Within r2SCAN+rVV10, NbSI (F-43m) is found to have a volumetric mass density of 5.44 g/cm^3, an energy above the convex hull of competing phases of 10 meV/atom and an atomisation energy per atom of 4.81 eV/atom.